Task: estimate the r2SCAN meta-GGA result for PdCu<sub>4</sub>Sb (space group No. 216).
Answer: NN Cu–Cu separation 2.43 Å, NN Cu–Sb separation 2.87 Å and NN Pd–Cu separation 2.87 Å

Q: What does HSE06+BSE give for CaCN2 (space group R-3m)?
A: The E<sub>b</sub> (lowest direct exciton) is 1.400 eV, the lowest bright exciton energy is 4.364 eV and the index of refraction n at a wavelength of 589 nm accounting for electron-hole attraction is 1.897.

Q: What does DFT-LDA give for Ta<sub>3</sub>Pd<sub>2</sub> (space group No. 139)?
A: The density of states N(E) averaged over approximately E<sub>F</sub> ± 0.4 eV is 0.739 states/eV per atom.

Q: What does r2SCAN meta-GGA give for Ca<sub>3</sub>Au<sub>2</sub>Sn<sub>2</sub> (space group No. 12)?
A: The G is 24.8 GPa, the modulus of elasticity is 63.8 GPa, the Poisson's ratio is 0.29, the ρ is 6.60 g/cm3, the bulk modulus (K) is 48.1 GPa and the universal elastic anisotropy (A<sub>U</sub>) is 0.33.